First-principles data

## hexagonal Na$_{5}$AgAs$_{2}$ (P6$_{3}$/mmc, no. 194)
r2SCAN+rVV10 results
energy above hull: 34 meV/atom
cohesive energy: 2.33 eV/atom
density: 3.13 g/cm³

## tetragonal NaEuW$_{2}$O$_{8}$ (I$\bar{4}$, no. 82)
r2SCAN shifted to the HSE06 gap results
onset of direct absorption at 1 per μm: 3.17 eV
calculated onset above band gap: 0.05 eV
onset of direct absorption at 10 per μm: 3.32 eV
direct absorption at 589 nm: 0.00 per μm
efficiency of an ideal solar cell 0.5 μm thick by direct absorption: 3.0 %

## tetragonal PtZnSi$_{4}$N$_{4}$ (P4$_{2}$/mcm, no. 132)
HSE06 results
remark: without LO-TO splitting
highest zone-center phonon frequency: 1374 cm-1

## orthorhombic SrSc$_{2}$S$_{4}$ (Pnma, no. 62)
r2SCAN results
rms displacement along one axis at 298 K (Sr): 0.092 Å
rms displacement along one axis at 298 K (Sc): 0.084 Å
rms displacement along one axis at 298 K (S): 0.085 Å

## rhombohedral CaBi$_{2}$HfO$_{6}$ (R3, no. 146), -3.6% biaxial strain in the (0001) plane
HSE06 results
remark: doubtful: two programs disagree under PBEsol
energy relative to the unstrained cell: 25.82 meV/atom

## orthorhombic Ba$_{2}$PbMoO$_{6}$ (Cmc2$_{1}$, no. 36), element: O, temperature: 1200, vacancies: 2
PET-MAD corrected by r2SCAN, by classical dynamics results
log10 of O's tracer diffusion coefficient (or its upper limit) at 1200 K with 2% of its sites empty, in dynamics under a potential corrected by DFT: -6.32 cm²/s
log ionic conductivity of O (or its upper limit) at 1200 K with 2% of its sites empty: -0.70 log₁₀ of S/cm
activation energy of O's diffusion with 2% of its sites empty, in dynamics under a potential corrected by DFT: 0.74 eV

## monoclinic La$_{4}$N$_{2}$TeSe$_{2}$ (C2/m, no. 12)
r2SCAN+rVV10 results
remark: without LO-TO splitting
highest zone-center phonon frequency: 554 cm-1

## triclinic C$_{20}$H$_{15}$N$_{3}$O (P$\bar{1}$, no. 2)
r2SCAN+rVV10 results
hole mass (at 23° from [1−1−1]): 18 m_e
hole mass (at 22° from [101]): 29 m_e
hole mass (at 19° from [11−1]): 37 m_e

## monoclinic Li$_{2}$TeO$_{3}$ (C2/c, no. 15), at 300 K
r2SCAN+rVV10 results
cubic forces at classical thermal displacements percent of harmonic: 19
four phonon percent of heat carrying phonons scattering: 9
tunnelling percent of conductivity: 5

## triclinic Ce$_{5}$C$_{2}$Cl$_{9}$ (P$\bar{1}$, no. 2)
r2SCAN+U results
effective density of valence states at 300 K: 9e+20 per cm³
distance to the next valence band of its spin: 0.00 eV
distance to the valence top of the other spin: 0.01 eV

## hexagonal CePt$_{2}$Zn$_{3}$ (P6/mmm, no. 191), -2% biaxial strain in the (0001) plane
TASK results
net magnetic moment: 0.14 μB/atom

## tetragonal CsRbCaH$_{4}$ (I4mm, no. 107), +1.5% shear strain between [100] and [001]
r2SCAN results
static dielectric constant: 8.4

## cubic La (100)/AlP (110) stack
r2SCAN+rVV10 with HSE06 band edges results
remark: this method failed a lab check: a barrier's change between two metals on one substrate
electron barrier: 0.62 eV
hole barrier: 1.64 eV

## trigonal TlPbTmCl$_{6}$ (P$\bar{3}$1c, no. 163)
r2SCAN+rVV10 results
remark: 4f levels left out
calculated least direct gap: 4.41 eV

## monoclinic Ca$_{4}$Ir$_{2}$Zn$_{3}$ (C2/m, no. 12)
r2SCAN results
unscreened plasma energy of free electrons: 3.28 eV
least unscreened plasma energy over polarisations: 2.58 eV
lowest plasmon: 8.40 eV
plasmonic quality −ε1/ε2 at 633 nm: 0.28
sunlight absorbed by an opaque piece: 43 %
daylight through a 10 nm film: 40 %

## LiNbSeS (P-3m1)
r2SCAN results
field gradient Vzz (Nb): -3.07 ×10²¹ V/m²
field gradient's asymmetry (Nb): 0.00
quadrupole coupling size (Nb): 23.7 MHz
highest NQR line (Nb): 3.96 MHz
field gradient Vzz (Se): -2.75 ×10²¹ V/m²
field gradient's asymmetry (Se): 0.00

## CsPuBr6 (R-3m)
HSE06 results
calculated band gap: 1.12 eV

## Pbcn Mo2C(101) on P41212 Ti5Si4(100)
r2SCAN+rVV10 results
work of separation: 4.51 J/m²
shortest distance across: 2.08 Å
contact potential: -0.25 eV

## rhombohedral Ba$_{3}$Sc$_{4}$O$_{9}$ (02$\bar{2}$7) surface (R$\bar{3}$, no. 148), Ba (out of Ba$_{3}$Sc$_{4}$O$_{7}$) termination above O, Ba$_{2}$Sc$_{4}$O$_{7}$ (out of Ba$_{3}$Sc$_{4}$O$_{7}$) and O, from the bulk band edges
r2SCAN results
surface electron affinity: -0.32 eV

## bilayer HfS3
r2SCAN+rVV10 results
normal stiffness: 64.7 GPa/nm
shear stiffness: 19.6 GPa/nm
gap between the layers' outermost nuclei: 3.038 Å

## rhombohedral Y$_{9}$Al$_{5}$S$_{21}$ (R3, no. 146)
r2SCAN results
elastic constant (C15): 0.1 GPa

## Ba2ZnAl (Imm2), -1.5% biaxial strain in the (100) plane
HSE06 results
calculated band gap: 0.00 eV

## orthorhombic Ba$_{4}$AlGe$_{3}$ (Pmm2, no. 25)
r2SCAN results
magnetisation: 0.031 T
spin polarisation at Fermi level: -28 %

## glassy Hf25Mg10.4Sr3.1O57.9N3.7
r2SCAN+rVV10 results
remark: a learned potential made the glass
Cahill-Pohl minimum thermal conductivity at 300 K: 0.90 W/(m K)
Cahill-Pohl minimum thermal conductivity at high temperature: 1.0 W/(m K)
longitudinal speed of sound: 4.78 km/s
transverse speed of sound: 2.52 km/s

## trigonal NaAgTiCl$_{6}$ (P312, no. 149)
r2SCAN+rVV10 results
quadrupole coupling size (Cl): 15.8 MHz
highest NQR line (Cl): 8.63 MHz

## Zr3Ga5 (Cmcm)
r2SCAN results
resistivity rise at 300 K: 0.36 % per K
resistivity at 77 K: 6.4 μΩ cm
resistivity of 8nm wire along best of three axes at 300 K: 56 μΩ cm
current weighted mean free path at 300 K: 6.3 nm
Drude lifetime at 300 K: 13 fs
electronic thermal conductivity by Wiedemann Franz at 300 K: 18 W/(m K)

## trigonal VMnRu (P3m1, no. 156)
r2SCAN results
states at the Fermi level: 0.58 per eV per atom

## Co$_{2}$MnGe (100)/rhombohedral CuAlO$_{2}$ (01$\bar{1}$2)
r2SCAN+rVV10 results
remark: this method failed a lab check: work of separation
work of separation: 1.70 J/m²

## Pb$_{0.29}$Zn$_{0.17}$La$_{0.1}$Te$_{0.44}$O$_{1.49}$ glass
r2SCAN with HSE06's shift results
remark: a learned potential made the glass
calculated Tauc gap: 3.387 eV
refractive index at 633 nm: 2.144

## NbC (100)–1L-PdS$_{2}$ interface
r2SCAN+rVV10 with HSE06 band edges results
remark: this method failed a lab check: a barrier's change between two contacts, against spectra
electron barrier: 0.612 eV
hole barrier: 1.625 eV

## CuMg6ZnO8 (P4/mmm)
r2SCAN results
formation energy: -2.49 eV/atom

## tetragonal Sr$_{2}$Sb (0 0 1) surface (I4/mmm, no. 139), Sr termination above Sb
r2SCAN+rVV10 results
surface energy: 0.56 J/m2